Computed values

Compound & Symmetry & Case & Theory & Result & observed \\
\hline
Rb3KI4 & Pm-3m & - & r2SCAN+rVV10 & mass per unit volume 3.52 g/cm^3; formation energy with respect to competing phases 4 meV atom⁻¹; cohesive energy E$_c$ 2.86 eV atom⁻¹ & - \\
Al$_3$SbSe$_4$ & P2$_1$/m & - & r2SCAN+rVV10 & mass per unit volume 4.00 g/cm^3; cohesive energy E$_c$ 3.90 eV atom⁻¹ & - \\
C$_3$Cu$_2$N$_3$Tl & Cm & - & r²SCAN & mass per unit volume 4.32 g/cm^3; cohesive energy E$_c$ 4.91 eV atom⁻¹ & - \\
Li$_3$NO$_3$W & I$\bar{4}$3m & - & r²SCAN & mass per unit volume 6.17 g/cm^3; formation energy with respect to competing phases 26 meV atom⁻¹; cohesive energy E$_c$ 5.22 eV atom⁻¹ & - \\
Cs2BeSiO4 & Imm2 & - & r2SCAN+rVV10 & mass per unit volume 4.31 g/cm^3; formation energy with respect to competing phases 33 meV atom⁻¹; cohesive energy E$_c$ 5.34 eV atom⁻¹ & - \\
Be$_3$MoN$_3$ & P6$_3$/mmc & - & r²SCAN & mass per unit volume 5.11 g/cm^3; cohesive energy E$_c$ 5.41 eV atom⁻¹; electronic density of states at the Fermi level N(E$_F$) 0.17 per eV per atom & - \\
RhY & Pnma & - & r²SCAN & mass per unit volume 7.60 g/cm^3; cohesive energy E$_c$ 5.57 eV atom⁻¹; electronic density of states at the Fermi level N(E$_F$) 0.306 per eV per atom & - \\
Br$_3$CsTl & Fm$\bar{3}$m & - & r2SCAN+rVV10 & mass per unit volume 4.97 g/cm^3; formation energy with respect to competing phases 23 meV atom⁻¹; cohesive energy E$_c$ 2.79 eV atom⁻¹ & - \\
La2O2Te & I4/mmm & - & r²SCAN & mass per unit volume 6.47 g/cm^3; formation energy with respect to competing phases -219 meV atom⁻¹; cohesive energy E$_c$ 6.47 eV atom⁻¹ & - \\
KSe$_6$Th$_2$ & Immm & - & r2SCAN+rVV10 & mass per unit volume 6.34 g/cm^3; formation energy with respect to competing phases -23 meV atom⁻¹; cohesive energy E$_c$ 5.01 eV atom⁻¹; electronic density of states at the Fermi level N(E$_F$) 0.08 per eV per atom & - \\
Li2PdO2 & Immm & - & r2SCAN+rVV10 & mass per unit volume 4.97 g/cm^3; formation energy with respect to competing phases -22 meV atom⁻¹; cohesive energy E$_c$ 4.19 eV atom⁻¹ & density = 4.85 g/cm³ (Li2CuO2 type, single crystal, X-ray density, single-crystal X-ray diffraction) \\
Ge$_2$S$_2$Sb$_2$Se$_2$Te & P$\bar{3}$m1 & - & optB86b-vdW & mass per unit volume 5.46 g/cm^3; formation energy with respect to competing phases 64 meV atom⁻¹ & - \\
HNiO$_4$Ru & Pm & - & r2SCAN+U & mass per unit volume 5.01 g/cm^3; formation energy with respect to competing phases 40 meV atom⁻¹ & - \\
BeIrMnSi & F$\bar{4}$3m & - & r²SCAN & mass per unit volume 9.54 g/cm^3; cohesive energy E$_c$ 4.97 eV atom⁻¹; electronic density of states at the Fermi level N(E$_F$) 0.176 per eV per atom & - \\
RhSn & P$\bar{6}$2m & - & r²SCAN & mass per unit volume 9.45 g/cm^3; formation energy with respect to competing phases -56 meV atom⁻¹; cohesive energy E$_c$ 4.84 eV atom⁻¹; electronic density of states at the Fermi level N(E$_F$) 0.22 per eV per atom & - \\
Ge$_2$LaRh$_3$ & P6/mmm & without spin polarization & r²SCAN & mass per unit volume 9.38 g/cm^3; cohesive energy E$_c$ 5.56 eV atom⁻¹; electronic density of states at the Fermi level N(E$_F$) 0.26 per eV per atom & - \\